MgBeSn2As4 (space group No. 82) / r2SCAN and r2SCAN+rVV10 / largest linear electro-optic coefficient: 2.36 pm/V / maximum electro-optic figure of merit n³r: 85.8 pm/V / largest n³r divided by the dielectric constant along the field: 6.53 pm/V
TiSnO4 (space group No. 8) / r²SCAN / largest linear electro-optic coefficient: 8.78 pm/V / maximum electro-optic figure of merit n³r: 108 pm/V / largest n³r divided by the dielectric constant along the field: 4.58 pm/V
Zn2SnSe4 (space group I-42m) / r2SCAN and r2SCAN+rVV10 / largest linear electro-optic coefficient: 5.04 pm/V / maximum electro-optic figure of merit n³r: 95.8 pm/V / largest n³r divided by the dielectric constant along the field: 9.64 pm/V
LaScGe2O7 (space group No. 5) / r²SCAN / largest linear electro-optic coefficient: 1.81 pm/V / maximum electro-optic figure of merit n³r: 11.6 pm/V / largest n³r divided by the dielectric constant along the field: 1.10 pm/V